Calculated properties

- ordered TlAlPSb0.25As0.75 (P3m1, trigonal): PBEsol cell volume V 408.0 Å³, number of atoms in the cell 16
- KCO (I4/mmm, tetragonal): r2SCAN cell volume V 194.6 Å³, number of formula units Z 4, volume per atom 16.22 Å³
- Zr4CO (P2/m, monoclinic): WC cell volume V (6 atoms) 97.77 Å³
- Ba2LaRuO6 (R-3, rhombohedral): r2SCAN cell volume V (hexagonal axes) 470.7 Å³, number of atoms in the cell 30
- ScSbSeTe2 (R3m, rhombohedral): PBE+D3(BJ) cell volume V (hexagonal axes) 416.0 Å³, number of formula units Z 3
- Zr2GeAs3 (P-4m2): vdW-DF-cx cell volume V (6 atoms) 111.8 Å³
- In4Sn4BiSb3 (Pm, monoclinic): PBEsol cell volume V (Z = 1) 345.4 Å³
- CdSiNSb (P3m1): r2SCAN cell volume V 84.89 Å³, number of formula units Z 1
- Sb2S2Te (Cm, monoclinic): LDA cell volume V 256.8 Å³, number of atoms in the cell 10, volume per atom 25.68 Å³
- Sr(OH)2·H2O (Pc): r2SCAN+rVV10 cell volume V 149.8 Å³, number of atoms in the cell 16
- CrNb4 (C2/m): r2SCAN cell volume V (10 atoms) 167.3 Å³
- Al2Rh2Ni3Ag (P-4m2, tetragonal): PBEsol cell volume V 101.8 Å³, number of formula units Z 1, volume per atom 12.72 Å³
- Na2TiWO6 (P4/mmm, tetragonal): PBEsol cell volume V (Z = 1) 115.4 Å³, volume per atom 11.54 Å³
- NaMnCrO4 (Imma): r2SCAN+U cell volume V (Z = 4) 305.2 Å³, volume per atom 10.90 Å³
- TaSnS4 (P2/m, monoclinic): rev-vdW-DF2 cell volume V 133.2 Å³, number of formula units Z 1
- Sr2CeRuO6 (P2_1/c, monoclinic): r2SCAN cell volume V 281.4 Å³, number of atoms in the cell 20, volume per atom 14.07 Å³
- BaMgCo5P2 (P4/mmm): MACE-MPA-0 (machine-learned potential) cell volume V 139.3 Å³, number of formula units Z 1, volume per atom 15.48 Å³
- ordered IrSn2Ge0.5Si0.5 (P2_1, monoclinic): r2SCAN cell volume V 331.8 Å³, number of atoms in the cell 16
- YbNbSiO5 (P-1): r2SCAN cell volume V 197.1 Å³, number of formula units Z 2, volume per atom 12.32 Å³
- LuNi2Ge2 (I4/mmm, tetragonal): rVV10 cell volume V (Z = 2) 161.0 Å³
- Ta3W2V (P4/mmm, tetragonal): LDA cell volume V 94.62 Å³, number of formula units Z 1
- cubic perovskite SrNbO3: PBE cell volume V 66.71 Å³, number of formula units Z 1, volume per atom 13.34 Å³
- θ-aluminum oxide: r2SCAN cell volume V 187.4 Å³, number of atoms in the cell 20
- MgTiSb2O8 (Cmmm): r2SCAN cell volume V (Z = 2) 266.2 Å³
- LaCo7O12 (Im-3, cubic): PBE+U cell volume V (40 atoms) 376.0 Å³, volume per atom 9.400 Å³
- ordered Mn2FeIn0.5Ga0.5 (Pmmm, orthorhombic): PET-OMat-S (machine-learned potential) cell volume V 104.9 Å³, number of atoms in the cell 8, volume per atom 13.12 Å³
- Al4SeS3 (Cm, monoclinic): r2SCAN+D3(BJ) cell volume V 361.9 Å³, number of formula units Z 2
- Ti3Cu3O (Fd-3m, cubic): r2SCAN cell volume V 1392 Å³, number of formula units Z 16
- Ir2CuSn (Fm-3m): HSE06 cell volume V (Z = 4) 236.4 Å³
- Sc2ZnAg (Fm-3m, cubic): PET-OMat-S (machine-learned potential) cell volume V (16 atoms) 314.3 Å³
- CF-type monocalcium aluminate: r2SCAN+rVV10 cell volume V (28 atoms) 261.0 Å³, volume per atom 9.320 Å³
- Ba4CuZn (P4/mmm): r2SCAN+SOC cell volume V (6 atoms) 253.3 Å³